Pd15AlSn4 [P4/mmm] | DFT-r2SCAN | ΔE_hull 15 meV/atom | cohesive energy 4.42 eV per atom | DOS at the Fermi level 0.49 per eV per atom | band-structure Sommerfeld coefficient γ_band 23.2 mJ/(mol K²) | D_calc 11.08 g cm⁻³ | E_form (SOC) -0.511 eV per atom
BaAgIn2Ge [I4mm] | DFT-r2SCAN | ΔE_hull 0.0 meV/atom | cohesive energy 3.18 eV per atom | DOS at the Fermi level 0.21 per eV per atom | band-structure Sommerfeld coefficient γ_band 2.55 mJ/(mol K²) | D_calc 6.91 g cm⁻³
La2NiAgZn [P21/m] | PBEsol+DMFT | electronic heat capacity coefficient 9.580 mJ/(mol K²)
cubic perovskite BaMoO3 | DFT-r2SCAN | ΔE_hull 0.0 meV/atom | cohesive energy 5.88 eV per atom | DOS at the Fermi level 0.31 per eV per atom | band-structure Sommerfeld coefficient γ_band 3.65 mJ/(mol K²) | D_calc 7.01 g cm⁻³ [experimental value: density 7.08 g/cm³ (cubic perovskite, theoretical density)]
SrCo2N2 [Ibam] | DFT-r2SCAN | ΔE_hull 39 meV/atom | cohesive energy 4.52 eV per atom | DOS at the Fermi level 0.20 per eV per atom | band-structure Sommerfeld coefficient γ_band 2.40 mJ/(mol K²) | D_calc 5.17 g cm⁻³
BaGa2Te4 [P4/nbm] | r²SCAN+rVV10 | 50 K vibrational entropy 60.2 J/(mol K) | 100 K vibrational entropy 139.3 J/(mol K) | 200 K vibrational entropy 245.0 J/(mol K) | 298 K vibrational entropy 311.5 J/(mol K) | 600 K vibrational entropy 431.9 J/(mol K) | 1000 K vibrational entropy 520.1 J/(mol K)
ErRhSn [P-62m] | DFT-r2SCAN (remark: 4f levels left out) | ΔE_hull 0.0 meV/atom | DOS at the Fermi level 0.53 per eV per atom | band-structure Sommerfeld coefficient γ_band 3.75 mJ/(mol K²) | D_calc 10.55 g cm⁻³ | E_form (SOC) -0.973 eV per atom
orthoferrite TbFeO3 | r²SCAN+U | 50 K vibrational entropy 6.5 J/(mol K) | 100 K vibrational entropy 24.5 J/(mol K) | 200 K vibrational entropy 66.0 J/(mol K) | 298 K vibrational entropy 101.5 J/(mol K) | 600 K vibrational entropy 178.5 J/(mol K) | 1000 K vibrational entropy 239.5 J/(mol K)
spinel MgRh2O4 | r²SCAN, harmonic, at constant volume | lattice specific heat at 298 K in the harmonic approximation (r2SCAN) 126.7 J/(mol K)
Zr2Pt2AlBi [I-42d] | DFT-r2SCAN | 50 K vibrational entropy 22.2 J/(mol K) | 100 K vibrational entropy 71.4 J/(mol K) | 200 K vibrational entropy 152.4 J/(mol K) | 298 K vibrational entropy 207.6 J/(mol K) | 600 K vibrational entropy 309.0 J/(mol K) | 1000 K vibrational entropy 384.6 J/(mol K)
ScTi3N4 [Cmmm] | r²SCAN, quasi-harmonic to first order, at constant pressure, with the electrons' part, if any | constant-pressure heat capacity Cp at 300 K computed with the r2SCAN functional 152.0 J/(mol K)
VNbFe4 [F-43m], on the lattice of VReFe4 | PBEsol+DMFT | electronic heat capacity coefficient 47.766 mJ/(mol K²)
Sc4Au3In [R-3m] | DFT-r2SCAN | ΔE_hull 16 meV/atom | cohesive energy 4.37 eV per atom | DOS at the Fermi level 0.62 per eV per atom | band-structure Sommerfeld coefficient γ_band 11.76 mJ/(mol K²) | D_calc 9.16 g cm⁻³ | E_form (SOC) -0.800 eV per atom
Sr2Cu3InSn4 [P-4m2] | DFT-r2SCAN | ΔE_hull 22 meV/atom | cohesive energy 3.44 eV per atom | DOS at the Fermi level 0.30 per eV per atom | band-structure Sommerfeld coefficient γ_band 7.1 mJ/(mol K²) | D_calc 6.74 g cm⁻³ | E_form (SOC) -0.365 eV per atom
VNi [P4/mmm] | PBEsol+DMFT | electronic heat capacity coefficient 6.222 mJ/(mol K²)
Cr3OsS4 [P-1] | PBEsol+DMFT | electronic heat capacity coefficient 12.416 mJ/(mol K²)
CoAlGe [P4/nmm], +2% biaxial strain in the (110) plane | PBEsol+DMFT | electronic heat capacity coefficient 6.591 mJ/(mol K²)
Nb4Ru7Ge6 [Im-3m] | DFT-r2SCAN | ΔE_hull 106 meV/atom | cohesive energy 5.81 eV per atom | DOS at the Fermi level 0.59 per eV per atom | band-structure Sommerfeld coefficient γ_band 23.8 mJ/(mol K²) | D_calc 9.80 g cm⁻³
a-Hf0.74Ta0.18Ge0.08O2.09 | r²SCAN+rVV10 (remark: a learned potential made the glass) | vibrational entropy (300 K) 2.43 k_B per atom | zero point energy EZP 69.4 meV/atom
Au2InGa2 [P63/mmc] | DFT-r2SCAN | ΔE_hull 0.0 meV/atom | cohesive energy 3.25 eV per atom | DOS at the Fermi level 0.32 per eV per atom | band-structure Sommerfeld coefficient γ_band 3.80 mJ/(mol K²) | D_calc 10.68 g cm⁻³ | E_form (SOC) -0.290 eV per atom
cubic perovskite RbMgF3 [Pm-3m] | DFT-r2SCAN | 50 K vibrational entropy 7.0 J/(mol K) | 100 K vibrational entropy 31.0 J/(mol K) | 200 K vibrational entropy 83.0 J/(mol K) | 298 K vibrational entropy 123.5 J/(mol K) | 600 K vibrational entropy 204.5 J/(mol K) | 1000 K vibrational entropy 267.0 J/(mol K)
AuSbSn [F-43m] | DFT-PBEsol | minimum optical phonon frequency ω_min at the Γ point (imaginary modes negative) 92.96 cm-1 | coefficient of linear expansion at 300 K averaged over the three principal axes 15.31 ppm/°C | Grüneisen coefficient at a temperature of 300 K 2.242 | Cp at 300 K 76.74 J/(mol K) | S at 298.15 K 150.36 J/(mol K)
AuBiSb2 [C2/m] | r²SCAN+rVV10 | ΔE_hull 53 meV/atom | cohesive energy 2.98 eV per atom | DOS at the Fermi level 0.40 per eV per atom | band-structure Sommerfeld coefficient γ_band 3.76 mJ/(mol K²) | D_calc 10.05 g cm⁻³ | E_form (SOC) 0.002 eV per atom
W3V2C5 [P-6m2] | PBEsol+DMFT | electronic heat capacity coefficient 14.09 mJ/(mol K²)
amorphous As26Se46Te28 | r²SCAN+rVV10 (remark: a learned potential made the glass) | vibrational entropy (300 K) 5.42 k_B per atom | zero point energy EZP 22.8 meV/atom
SrGeF [R-3m] | DFT-r2SCAN | 50 K vibrational entropy 9.0 J/(mol K) | 100 K vibrational entropy 31.5 J/(mol K) | 200 K vibrational entropy 70.8 J/(mol K) | 298 K vibrational entropy 97.8 J/(mol K) | 600 K vibrational entropy 148.5 J/(mol K) | 1000 K vibrational entropy 186.3 J/(mol K)
AcCoOsO6 [P312] | r²SCAN+U | ΔE_hull 52 meV/atom | DOS at the Fermi level 0.05 per eV per atom | band-structure Sommerfeld coefficient γ_band 1.17 mJ/(mol K²) | D_calc 7.94 g cm⁻³ | E_form (SOC) -1.976 eV per atom
Cu9Al4 with Ga on 4 of 16 Al sites | DFT-r2SCAN | relative volume change upon formation from the pure elements -5.37 % | formation enthalpy -0.202 eV/atom | decomposition energy (compound minus competing phases) -0.000053 eV/atom
NbMoGa6 [P4/mmm], on the lattice of NbMoAl6 | PBEsol+DMFT | electronic heat capacity coefficient 17.408 mJ/(mol K²)
MgCoIrSn [F-43m], -1.5% biaxial strain in the (110) plane | PBEsol+DMFT | electronic heat capacity coefficient 10.808 mJ/(mol K²)
Ca2LaIr [Pnma] | DFT-r2SCAN | ΔE_hull 19 meV/atom | cohesive energy 4.23 eV per atom | DOS at the Fermi level 0.59 per eV per atom | band-structure Sommerfeld coefficient γ_band 5.52 mJ/(mol K²) | D_calc 5.55 g cm⁻³ | E_form (SOC) -0.399 eV per atom
LaCoSiP [P4/nmm], on the lattice of LaIrSiP | PBEsol+DMFT | electronic heat capacity coefficient 12.120 mJ/(mol K²)